Simulation summary

Ga₂Se₂Te (space group I4₁md, no. 109), +0.5% [001] uniaxial strain by PBEsol → static dielectric constant κ 10
BeCdGeS₃O (space group P1, no. 1) by PBEsol → static dielectric constant κ 10
Li4Zn4AsP3 (space group Cm) by PBEsol (remark: doubtful) → static dielectric constant κ 21
RbGd2CuSe4 (space group Cmcm) by r2SCAN+rVV10 and PBEsol → static dielectric constant κ 15